monoclinic AsCa<sub>2</sub>Mg<sub>2</sub>PSb<sub>2</sub>Sr<sub>2</sub> (space group Cm)
functional: PBEsol
unit cell volume: 555.1 Å³
number of atoms in the cell: 20

monoclinic O<sub>12</sub>Pu<sub>3</sub>Rb<sub>2</sub>Sc (space group C2)
functional: r²SCAN
unit cell volume: 640.1 Å³
number of atoms in the cell: 36

orthorhombic As<sub>2</sub>NiRb<sub>2</sub> (space group Cmcm)
functional: r²SCAN
unit-cell volume: 580.8 Å³
number of atoms in the cell: 20

K2SrMgBi2 (space group P-4m2)
functional: PBE0
cell volume (6 atoms): 236.8 Å³

hexagonal CuIn<sub>2</sub>Ni<sub>3</sub> (space group P-6m2)
functional: PBEsol
volume of the unit cell (Z = 1): 92.20 Å³

Ti4O5 (space group I4/m)
functional: r²SCAN
volume of the unit cell: 181.5 Å³
number of atoms in the cell: 18

Zr2CoNiIn (space group Cmmm)
functional: PET-OMat-S (machine-learned potential)
unit cell volume (20 atoms): 344.4 Å³

tetragonal GaLi<sub>4</sub> (space group I4/m)
functional: PBE
cell volume: 166.3 Å³
number of formula units Z: 2

orthorhombic LiRbS<sub>3</sub>Zr (space group Cmcm)
functional: r²SCAN
volume of the conventional unit cell: 556.3 Å³
number of formula units Z: 4

rhombohedral NbO<sub>3</sub>Rb (space group R3m)
functional: PBEsol
unit cell volume (hexagonal axes): 201.4 Å³
number of formula units Z: 3
volume per atom: 13.42 Å³

orthorhombic IrRb<sub>2</sub>Te<sub>2</sub> (space group Immm)
functional: r²SCAN
unit cell volume (10 atoms): 352.9 Å³
volume per atom: 35.29 Å³

cubic In<sub>8</sub>Ni<sub>3</sub>Pd (space group Pm-3m)
functional: r²SCAN
cell volume V (12 atoms): 241.2 Å³
volume per atom: 20.10 Å³

AcAlGe2 (space group P-3m1)
functional: r²SCAN
cell volume V: 197.4 Å³
number of atoms in the cell: 8

rhombohedral Cl<sub>6</sub>IrLi<sub>2</sub> (space group R-3)
functional: rVV10
unit cell volume (hexagonal axes): 557.9 Å³
number of atoms in the cell: 27
volume per atom: 20.66 Å³

monoclinic Al<sub>2</sub>B<sub>3</sub>Ga<sub>2</sub>InP<sub>8</sub> (space group P2)
functional: r²SCAN
unit-cell volume (Z = 1): 277.9 Å³

AgAuGaBO4 (space group I-4)
functional: r²SCAN
cell volume V (16 atoms): 182.9 Å³

hexagonal Au<sub>2</sub>Nb (space group P6/mmm)
functional: r²SCAN
cell volume (Z = 2): 103.3 Å³

rhombohedral Ag<sub>3</sub>BiS<sub>3</sub> (space group R3c)
functional: HSE06
conventional cell volume (hexagonal axes): 995.0 Å³
number of atoms in the cell: 42

monoclinic BCl<sub>4</sub>K (space group Cc)
functional: PBE
unit cell volume (Z = 4): 708.0 Å³

tetragonal CoMo (space group P4/mmm)
functional: PBEsol
unit-cell volume: 25.00 Å³
number of formula units Z: 1

monoclinic Al<sub>2</sub>Cu<sub>3</sub>Ni<sub>2</sub>Pt<sub>3</sub> (space group Pm)
functional: EAM (force field)
remark: doubtful: it relaxed to a cell whose proportions differ from the given one's by over 8%
unit cell volume (10 atoms): 129.3 Å³

KCaF3 (space group Pm-3m)
functional: r²SCAN
cell volume (5 atoms): 86.71 Å³

orthorhombic AlO<sub>3</sub>Y (space group Pbcm)
functional: r²SCAN
unit-cell volume: 405.6 Å³
number of atoms in the cell: 40
volume per atom: 10.14 Å³

rhombohedral Hf<sub>6</sub>N (space group R-3)
functional: r²SCAN
volume of the unit cell (hexagonal axes): 411.0 Å³
number of formula units Z: 3

hexagonal AgAlAu<sub>4</sub> (space group P-6m2)
functional: PBE
unit-cell volume (6 atoms): 105.4 Å³

CaAu2Si (space group R-3m)
functional: optB86b-vdW
unit cell volume (hexagonal axes, Z = 3): 249.8 Å³

monoclinic AuCo<sub>2</sub>Zn (space group C2/m)
functional: LDA
volume of the conventional unit cell (Z = 2): 99.47 Å³
volume per atom: 12.43 Å³

Ta2CoNi4 (space group C2/m)
functional: PBEsol
unit-cell volume: 170.4 Å³
number of atoms in the cell: 14

rhombohedral AgHf<sub>3</sub>K<sub>3</sub>S<sub>8</sub> (space group R-3m)
functional: r²SCAN
volume of the conventional unit cell (hexagonal axes, Z = 3): 1091 Å³

WC-type SZr (space group P-6m2)
functional: r²SCAN
cell volume V: 35.80 Å³
number of formula units Z: 1
volume per atom: 17.90 Å³

NiAu2Si (space group I-4m2)
functional: PET-OMat-S (machine-learned potential)
unit-cell volume: 120.2 Å³
number of formula units Z: 2

monoclinic PbSiSn<sub>2</sub> (space group C2)
functional: PBEsol
unit cell volume: 510.6 Å³
number of atoms in the cell: 16